DFT results

[DFT-r2SCAN] BaZrF6 [Fm-3m, cubic]: cell volume V (Z = 4) = 785.9 Å³, volume per atom = 24.56 Å³
[MACE-MPA-0+D3(BJ) (machine-learned potential)] Sr2HfZrO6 [Pmna, orthorhombic]: cell volume V (20 atoms) = 278.7 Å³
[SevenNet-0 (machine-learned potential)] Zn2Sn2P3Sb [C2, monoclinic]: cell volume V = 403.3 Å³, number of formula units Z = 2
[DFT-PBEsol] AgPt2YO4 [I4/mmm, tetragonal]: cell volume V = 205.6 Å³, number of formula units Z = 2
[r²SCANh] Cs2ZnSn3Se8 [P212121, orthorhombic]: cell volume V (Z = 4) = 1919 Å³
[DFT-r2SCAN] LiOsMoO6 [P-421m, tetragonal]: cell volume V = 194.4 Å³, number of atoms in the cell = 18, volume per atom = 10.80 Å³
[r²SCAN+rVV10] Cs2InBi3 [R3m, rhombohedral]: cell volume V (hexagonal axes, 18 atoms) = 670.3 Å³
[r²SCAN+rVV10] CsMgP [P4/nmm, tetragonal]: cell volume V = 170.4 Å³, number of atoms in the cell = 6
[PET-OMat-S (machine-learned potential)] YV2Ga2 [I4/mmm, tetragonal]: cell volume V (Z = 2) = 178.2 Å³
[vdW-DF-C09] Nb3MoS8 [Pmm2, orthorhombic]: cell volume V (12 atoms) = 221.8 Å³, volume per atom = 18.48 Å³
[PET-MAD-S 1.6+D3(BJ) (machine-learned potential)] Zn5HgS6 [P1, triclinic]: cell volume V (12 atoms) = 219.5 Å³, volume per atom = 18.29 Å³
[PBEsol+D3(BJ)] KMgBi [P4/nmm]: cell volume V = 184.4 Å³, number of atoms in the cell = 6, volume per atom = 30.74 Å³
[DFT-PBEsol] Mg2VTaN4 [P2/m, monoclinic]: cell volume V (Z = 1) = 78.15 Å³
[DFT-PBEsol] ScNbN2 [P63/mmc]: cell volume V (8 atoms) = 84.76 Å³
[DFT-r2SCAN] NaBO2 [P21/c, monoclinic]: cell volume V (Z = 4) = 176.2 Å³, volume per atom = 11.01 Å³
[DFT-r2SCAN] LiMgAs [F-43m]: cell volume V (Z = 4) = 234.2 Å³
[DFT-r2SCAN] IrInSn [F-43m, cubic]: cell volume V (12 atoms) = 255.5 Å³, volume per atom = 21.29 Å³
[DFT-r2SCAN] Ca4Sc3N5 [R-3m]: cell volume V (hexagonal axes) = 598.3 Å³, number of atoms in the cell = 36
[DFT-PBEsol] Ca6SnO8 [Fm-3m]: cell volume V (60 atoms) = 851.4 Å³
[DFT-r2SCAN] Ta16CuGe4C8Se8 [P63/mmc]: cell volume V (74 atoms) = 1166 Å³
[DFT-r2SCAN] Nd2IrAg [P21/m, monoclinic]: cell volume V (8 atoms) = 202.8 Å³
[DFT-r2SCAN] Y6GaSe3S2 [C2/m, monoclinic]: cell volume V = 563.0 Å³, number of formula units Z = 2
[r²SCAN+rVV10] MgBr2 [Fd-3m]: cell volume V = 1271 Å³, number of atoms in the cell = 48, volume per atom = 26.47 Å³
[DFT-r2SCAN] Na2CdSiO4 [Pmn21, orthorhombic]: cell volume V = 217.3 Å³, number of atoms in the cell = 16